crystal & space group & case & method & remark & result \\
\hline
monoclinic NbTaLa2O8 & C2 & (100) biaxial strain, ε = -0.8% & GGA-PBEsol & - & volume 13.4 Å³/atom \\
rock-salt BaPo & - & - & r²SCAN & - & volume 46.7 Å³/atom \\
Ca2Rh2As & Fdd2 & - & r²SCAN & - & unscreened plasma energy of free electrons 2.05 eV; least unscreened plasma energy over polarisations 1.69 eV; lowest plasmon 10.86 eV; sunlight absorbed by an opaque piece 51 %; daylight through a 10 nm film 34 %; width of hyperbolic range 0.00 eV \\
monoclinic RuCuTeO6 & C2/c & at 300 kelvin & r²SCAN & - & lattice thermal conductivity 5.5 W/(m K); isotopically pure lattice thermal conductivity 5.5 W/(m K); lattice thermal conductivity in 100 nm grains 4.0 W/(m K); lattice thermal diffusivity 2.0 mm²/s; isochoric heat capacity 2.80 MJ/(m³ K); heat capacity weighted anharmonic linewidth percent of frequency 2.1 \\
PtInSn & F-43m & - & r²SCAN & - & interband ε2 (3 eV) 16; interband ε2 (5 eV) 6.1 \\
stannite-type CdCu2GeTe4 & - & - & r2SCAN+rVV10 & - & bulk modulus 54 GPa \\
okayamalite (Ca2SiB2O7) & - & Ca-site Li (LiCa) & DD-RSH-CAM & further charges may be stable & transition level above valence band (0/-1) 2.85 eV; transition level below conduction band (0/-1) 6.93 eV \\
La2ScZrAs4 & P2/m & - & r²SCAN & - & elastic constant (C46) 21.6 GPa \\
La contact on c-BN(001) & - & - & r²SCAN & - & interface energy -0.08 J/m² \\
tetragonal Ba8Sb4H2O & I4/mmm & - & r2SCAN+rVV10 & - & percent change of axes for 1 percent of volume (a) 0.33; percent change of axes for 1 percent of volume (c) 0.33 \\
rhombohedral CrInF6 & R-3 & - & r2SCAN+U & - & elastic constant (C11) 61.1 GPa; elastic constant (C12) -10.1 GPa; elastic constant (C13) 30.0 GPa; elastic constant (C33) 95.6 GPa; elastic constant (C44) 54.2 GPa; elastic constant (C14) -25.3 GPa \\
BaICl & Pnma & - & HSE & - & computed band gap 4.65 eV \\
monoclinic Au3TlO6 & C2/m & - & HSE & - & computed layer band gap 3.25 eV \\
tetragonal CdBeSe2 & I-42d & - & GGA-PBEsol & - & energy of formation -0.66 eV/atom \\
Sc5Ir4In & P4/mmm & - & r²SCAN & - & width of hyperbolic range 0.00 eV; mean interband ε2 from 800 to 2500 nm 47 \\
monoclinic NiCuSrF6 & C2 & neutral F vacancy (VF) (site 3 of 3), 27-atom host supercell & PBEsol+DMFT & - & largest lasting moment of a d shell in the paramagnet 1.932 μB; largest instantaneous moment of a d shell 1.949 μB \\
NaPd5As2 & Immm & - & r²SCAN & - & interband ε2 (0.5 eV) 68; interband ε2 (0.75 eV) 30; interband ε2 (1 eV) 28; interband ε2 (1.25 eV) 22; interband ε2 (1.5 eV) 20; interband ε2 (2 eV) 14 \\
monoclinic Au6PdSc & C2/m & - & r²SCAN & - & energy of formation -0.38 eV/atom \\
hexagonal ZnTi4C2S & P-6m2 & - & r²SCAN & - & electrons per atom (filled shells, Ti 3d) 2.9; band centre from the Fermi level (filled shells, Ti 3d) -2.51 eV; electrons per atom (filled shells, Zn 3d) 10; band centre from the Fermi level (filled shells, Zn 3d) -6.75 eV; electrons per atom (filled shells, C 2p) 3.4; band centre from the Fermi level (filled shells, C 2p) -3.44 eV \\
rhombohedral RhAgSe2 & R-3m & - & r2SCAN with spin–orbit coupling & The undoped crystal's own electrons and holes change the coefficient by 10 μV/K or more up to 10¹⁸ per cm³ at 300 K, up to 10²⁰ at 600 K and up to 10²⁰ at 900 K, and the second set's often at heavier doping and lower temperature too. Those values, of which some even have their sign reversed, hang on the gap, and on giving electrons and holes the same relaxation time. r2SCAN usually makes a gap too narrow. HSE06 gives these bands a gap of 0.70 eV & undoped Seebeck coefficient (a, 300 K) -565 μV/K; undoped Seebeck coefficient (a, 600 K) -317 μV/K; undoped Seebeck coefficient (a, 900 K) -237 μV/K; undoped Seebeck coefficient (c, 300 K) -383 μV/K; undoped Seebeck coefficient (c, 600 K) -253 μV/K; undoped Seebeck coefficient (c, 900 K) -218 μV/K \\
rhombohedral Ga4CdSb4S & R3m & - & DFT-LDA & doubtful: it includes the strain energy of another functional's geometry & energy of formation -0.21 eV/atom \\
monoclinic InPt & C2/m & (010)-oriented surface & r²SCAN & - & work function 4.60 eV \\
monoclinic IrPt2S6 & C2/m & - & r2SCAN+rVV10 & - & computed band gap with spin-orbit coupling 0.00 eV \\
amorphous Ge47Ga19Se34 & - & - & r2SCAN+rVV10 & a learned potential made the glass & density 4.98 g/cm³ \\